DFT results

K2NbF7 [#14] | DFT-r2SCAN | average net Bader charge per K atom: 0.92 e | average net Bader charge per Nb atom: 3.15 e | average net Bader charge per F atom: -0.71 e
Na2MgCrH6 [#123] | DFT-r2SCAN | average net Bader charge per Na atom: 0.87 e | average net Bader charge per Mg atom: 1.65 e | average net Bader charge per Cr atom: 1.01 e | average net Bader charge per H atom: -0.73 e
YPt2In2 [P4/nmm] | DFT-r2SCAN | average net Bader charge per Y atom: 1.83 e | average net Bader charge per Pt atom: -1.28 e | average net Bader charge per In atom: 0.37 e
Cd4TeSe3 [P-43m] | r2SCAN+rVV10 | average net Bader charge per Cd atom: 0.76 e | average net Bader charge per Te atom: -0.60 e | average net Bader charge per Se atom: -0.81 e
Mo2As3 [C2/m] | DFT-r2SCAN | average net Bader charge per Mo atom: 0.70 e | average net Bader charge per As atom: -0.47 e
Sr12Ga6Al [Im-3] | DFT-r2SCAN | average net Bader charge per Sr atom: 1.16 e | average net Bader charge per Ga atom: -1.62 e | average net Bader charge per Al atom: -2.81 e
NaInOSe [#26] | DFT-r2SCAN | average net Bader charge per Na atom: 0.87 e | average net Bader charge per In atom: 1.49 e | average net Bader charge per O atom: -1.33 e | average net Bader charge per Se atom: -1.03 e
MgPt2Ge [#63] | DFT-r2SCAN | average net Bader charge per Mg atom: 1.65 e | average net Bader charge per Pt atom: -1.05 e | average net Bader charge per Ge atom: 0.45 e
RbZnRhF6 [#74] | DFT-r2SCAN | average net Bader charge per Rb atom: 0.94 e | average net Bader charge per Zn atom: 1.54 e | average net Bader charge per Rh atom: 1.68 e | average net Bader charge per F atom: -0.69 e
Tb2GeB2O8 [#60] | DFT-r2SCAN | average net Bader charge per Tb atom: 2.27 e | average net Bader charge per Ge atom: 2.48 e | average net Bader charge per B atom: 2.42 e | average net Bader charge per O atom: -1.48 e
ZrCrSi [I4/mmm] | DFT-r2SCAN | average net Bader charge per Zr atom: 1.37 e | average net Bader charge per Cr atom: 0.34 e | average net Bader charge per Si atom: -1.70 e
ZrNi2Al5 [#139] | DFT-r2SCAN | average net Bader charge per Zr atom: 0.84 e | average net Bader charge per Ni atom: -2.33 e | average net Bader charge per Al atom: 0.76 e
Rb3CuGe4 [#59] | DFT-r2SCAN | average net Bader charge per Rb atom: 0.76 e | average net Bader charge per Cu atom: -0.17 e | average net Bader charge per Ge atom: -0.53 e
MgZr4SnC2 [#187] | DFT-r2SCAN | average net Bader charge per Zr atom: 1.38 e | average net Bader charge per Sn atom: -0.98 e
NaAgZnCl4 [#74] | DFT-r2SCAN | average net Bader charge per Na atom: 0.88 e | average net Bader charge per Ag atom: 0.63 e | average net Bader charge per Zn atom: 1.20 e | average net Bader charge per Cl atom: -0.68 e
LiBa2AlS4 [#11] | r2SCAN+rVV10 | average net Bader charge per Li atom: 0.88 e | average net Bader charge per Ba atom: 1.50 e | average net Bader charge per Al atom: 2.35 e | average net Bader charge per S atom: -1.56 e
Hf4Ru5In [#123] | DFT-r2SCAN | average net Bader charge per Hf atom: 1.59 e | average net Bader charge per Ru atom: -1.37 e | average net Bader charge per In atom: 0.46 e
PbUTaS6 [#163] | r2SCAN+rVV10 | average net Bader charge per Pb atom: 1.20 e | average net Bader charge per U atom: 2.18 e | average net Bader charge per Ta atom: 2.24 e | average net Bader charge per S atom: -0.93 e
La2Pd4Zn3In [P-4m2] | DFT-r2SCAN | average net Bader charge per La atom: 1.60 e | average net Bader charge per Pd atom: -0.91 e | average net Bader charge per Zn atom: 0.07 e | average net Bader charge per In atom: 0.22 e
GeIrO4 [#65] | DFT-r2SCAN | average net Bader charge per Ge atom: 2.53 e | average net Bader charge per Ir atom: 1.87 e | average net Bader charge per O atom: -1.10 e
Tl3Sn2TaS6 [C2/m] | r2SCAN+rVV10 | average net Bader charge per Tl atom: 0.61 e | average net Bader charge per Sn atom: 1.17 e | average net Bader charge per Ta atom: 2.11 e | average net Bader charge per S atom: -1.04 e
Na3ZrV2Se6 [C2/m] | DFT-r2SCAN | average net Bader charge per Na atom: 0.85 e | average net Bader charge per Zr atom: 2.08 e | average net Bader charge per V atom: 1.36 e | average net Bader charge per Se atom: -1.23 e
Y2CoNi3As4 [#115] | DFT-r2SCAN | average net Bader charge per Y atom: 1.76 e | average net Bader charge per Co atom: -0.02 e | average net Bader charge per Ni atom: -0.24 e | average net Bader charge per As atom: -0.69 e
La5SbTe5 [C2/m] | r2SCAN+rVV10 | average net Bader charge per La atom: 1.62 e | average net Bader charge per Sb atom: -1.71 e | average net Bader charge per Te atom: -1.28 e
CsHB2P2O9 [#14] | DFT-r2SCAN | average net Bader charge per Cs atom: 0.93 e | average net Bader charge per H atom: 0.68 e | average net Bader charge per B atom: 2.46 e | average net Bader charge per P atom: 3.90 e | average net Bader charge per O atom: -1.59 e
Ba5Sc6O14 [#36] | DFT-r2SCAN | average net Bader charge per Ba atom: 1.57 e | average net Bader charge per Sc atom: 1.99 e | average net Bader charge per O atom: -1.41 e
ScFeRu2C [#123] | DFT-r2SCAN | average net Bader charge per Sc atom: 1.59 e | average net Bader charge per Fe atom: 0.41 e | average net Bader charge per Ru atom: -0.40 e | average net Bader charge per C atom: -1.19 e
KFe2(HSeO3)(SeO3)3 [#3] | r2SCAN+U | average net Bader charge per K atom: 0.89 e | average net Bader charge per Fe atom: 2.00 e | average net Bader charge per H atom: 0.66 e | average net Bader charge per Se atom: 2.08 e | average net Bader charge per O atom: -1.16 e
Zr2PTe2 [#166] | r2SCAN+rVV10 | average net Bader charge per Zr atom: 1.70 e | average net Bader charge per P atom: -1.83 e | average net Bader charge per Te atom: -0.79 e
Pd2AuGa4 [#12] | DFT-r2SCAN | average net Bader charge per Pd atom: -0.70 e | average net Bader charge per Au atom: -0.70 e | average net Bader charge per Ga atom: 0.53 e
Pd12AuIn3 [#123] | DFT-r2SCAN | average net Bader charge per Pd atom: -0.20 e | average net Bader charge per Au atom: -0.16 e | average net Bader charge per In atom: 0.85 e
K2Pd(OH)6 [#148] | DFT-r2SCAN | average net Bader charge per K atom: 0.87 e | average net Bader charge per Pd atom: 1.54 e | average net Bader charge per O atom: -1.13 e | average net Bader charge per H atom: 0.58 e